RhPd$_{2}$Zn$_{5}$ in I4/mmm, no. 139 / r2SCAN / energy above the convex hull 40 meV/atom / cohesive energy 3.08 eV/atom / electronic density of states at the Fermi level N(E$_{F}$) 0.23 per eV per atom / γ$_{band}$ 4.40 mJ/(mol K²) / density 9.68 g/cm³
Au$_{4}$Zn in I4/m, no. 87 / r2SCAN / energy above the convex hull 25 meV/atom / cohesive energy 3.13 eV/atom / electronic density of states at the Fermi level N(E$_{F}$) 0.27 per eV per atom / γ$_{band}$ 3.25 mJ/(mol K²) / density 16.8 g/cm³ / SOC-corrected formation energy -0.099 eV/atom
Y$_{3}$Pt$_{4}$In$_{7}$ in C2/m, no. 12 / r2SCAN / energy above the convex hull 57 meV/atom / cohesive energy 4.53 eV/atom / electronic density of states at the Fermi level N(E$_{F}$) 0.37 per eV per atom / γ$_{band}$ 12.0 mJ/(mol K²) / density 10.06 g/cm³ / SOC-corrected formation energy -0.810 eV/atom
NiPd$_{6}$Al in Cmmm, no. 65 / r2SCAN / energy above the convex hull 54 meV/atom / cohesive energy 4.40 eV/atom / electronic density of states at the Fermi level N(E$_{F}$) 0.60 per eV per atom / γ$_{band}$ 11.28 mJ/(mol K²) / density 10.45 g/cm³
Ba4YZn5 in P4/mmm / r2SCAN / energy above the convex hull 84 meV/atom / cohesive energy 2.14 eV/atom / electronic density of states at the Fermi level N(E$_{F}$) 0.72 per eV per atom / γ$_{band}$ 16.9 mJ/(mol K²) / density 5.16 g/cm³
Hf10Ga3Sb3 in P-62m / r2SCAN / energy above the convex hull 34 meV/atom / cohesive energy 5.54 eV/atom / electronic density of states at the Fermi level N(E$_{F}$) 0.44 per eV per atom / γ$_{band}$ 16.5 mJ/(mol K²) / density 11.97 g/cm³ / SOC-corrected formation energy -0.553 eV/atom
ScCrB$_{4}$ in Pbam, no. 55 / r2SCAN / energy above the convex hull 0.0 meV/atom / cohesive energy 6.12 eV/atom / electronic density of states at the Fermi level N(E$_{F}$) 0.04 per eV per atom / γ$_{band}$ 0.60 mJ/(mol K²) / density 4.32 g/cm³
Ba3Ag3Zn in C2/m / r2SCAN / energy above the convex hull 15 meV/atom / cohesive energy 2.57 eV/atom / electronic density of states at the Fermi level N(E$_{F}$) 0.64 per eV per atom / γ$_{band}$ 10.50 mJ/(mol K²) / density 5.72 g/cm³
LiNi3Ge in Cmcm / r2SCAN / energy above the convex hull 35 meV/atom / cohesive energy 4.11 eV/atom / electronic density of states at the Fermi level N(E$_{F}$) 0.45 per eV per atom / γ$_{band}$ 5.35 mJ/(mol K²) / density 7.79 g/cm³
ZrNi$_{2}$Pt in Cmcm, no. 63 / r2SCAN / energy above the convex hull 0.0 meV/atom / cohesive energy 5.88 eV/atom / electronic density of states at the Fermi level N(E$_{F}$) 0.27 per eV per atom / γ$_{band}$ 2.56 mJ/(mol K²) / density 11.93 g/cm³ / SOC-corrected formation energy -0.702 eV/atom
Pd$_{4}$S in P$\bar{4}$2$_{1}$c, no. 114 / r2SCAN / energy above the convex hull 0.0 meV/atom / cohesive energy 4.09 eV/atom / electronic density of states at the Fermi level N(E$_{F}$) 0.49 per eV per atom / γ$_{band}$ 5.75 mJ/(mol K²) / density 10.2 g/cm³; vs measured: density 10.27 g/cm³ (single crystal, 298 K)
Co4Ni7Cu in P-3m1 / r2SCAN / energy above the convex hull 29 meV/atom / cohesive energy 4.60 eV/atom / electronic density of states at the Fermi level N(E$_{F}$) 0.93 per eV per atom / γ$_{band}$ 26.4 mJ/(mol K²) / density 9.24 g/cm³